Calculations on α-Hf2O(PO4)2 (C2/m) with r²SCAN yield a unit cell volume (Z = 4) of 678.6 Å³.
Calculations on SnSiO4 (P21/c) with GGA-PBEsol yield a unit cell volume (12 atoms) of 118.2 Å³.
With r²SCAN, we obtain for IrAl3 (#194) a unit cell volume (8 atoms) of 122.1 Å³.
Calculations on BiNbC2 (#160) with LDA yield a unit cell volume (hexagonal axes) of 218.6 Å³ and a number of formula units Z of 3.
With GGA-PBEsol, we obtain for Ba3Mg2As4 (#12) a unit cell volume of 516.9 Å³ and a number of atoms in the cell of 18.
Calculations on Na7(HPO4)2(PO4) (#31) with r²SCAN yield a unit cell volume (48 atoms) of 626.9 Å³ and a volume per atom of 13.06 Å³.
With r2SCAN+U, we obtain for Ni2FeSbO6 (#146) a unit cell volume (hexagonal axes, Z = 3) of 316.2 Å³ and a volume per atom of 10.54 Å³.
Calculations on PtAu (R-3m) with AM05 yield a unit cell volume (hexagonal axes) of 95.00 Å³ and a number of formula units Z of 3.
Calculations on CuSbSe (Pbcn) with r2SCAN+rVV10 yield a unit cell volume of 585.4 Å³, a number of atoms in the cell of 24 and a volume per atom of 24.39 Å³.
Calculations on ScPtCu (#107) with GGA-PBEsol yield a unit cell volume of 93.57 Å³ and a number of formula units Z of 2.
With HSE, we obtain for TiSe2 (Pca21) a unit cell volume (12 atoms) of 240.9 Å³.
Calculations on K2Cd3Te4 (Pnma) with r2SCAN+rVV10 yield a unit cell volume of 1247 Å³, a number of formula units Z of 4 and a volume per atom of 34.65 Å³.
With GGA-PBEsol, we obtain for LiScTe2 (#164) a unit cell volume (Z = 1) of 98.71 Å³ and a volume per atom of 24.68 Å³.
Calculations on BaAuSb (P63/mmc) with r²SCAN yield a unit cell volume of 187.9 Å³ and a number of atoms in the cell of 6.
With GFN1-xTB (tight binding), we obtain for Nb2Se5 (#139) a unit cell volume (Z = 2) of 522.8 Å³.
Calculations on Ga3O4F (#58) with r²SCAN yield a unit cell volume of 408.6 Å³ and a number of atoms in the cell of 32.
With GGA-PBEsol, we obtain for CaZr2Pb2 (#129) a unit cell volume (Z = 2) of 278.1 Å³ and a volume per atom of 27.81 Å³.
Calculations on Fe3As (#223) with r²SCAN yield a unit cell volume of 98.97 Å³ and a number of formula units Z of 2.
With MACE-MPA-0 (machine-learned potential), we obtain for Au2ZnGeS4 (#121) a unit cell volume (16 atoms) of 348.8 Å³.
Calculations on Li4Fe3O8 (#1) with r2SCAN+U yield a unit cell volume (15 atoms) of 135.4 Å³.
With PET-OMat-S (machine-learned potential), we obtain for Mg3Ni2PdGa3 (#174) a unit cell volume of 140.1 Å³ and a number of formula units Z of 1.
Calculations on VReS3Te (#156) with rVV10 yield a unit cell volume of 114.9 Å³ and a number of formula units Z of 1.
With SevenNet-l3i5 (machine-learned potential), we obtain for Ac2SeTeBr2 (#164) a unit cell volume of 192.1 Å³ and a number of atoms in the cell of 6.
With r2SCAN+D4, we obtain for Ag(C5H5N)(SCN) (#19) a unit cell volume of 746.4 Å³ and a number of formula units Z of 4.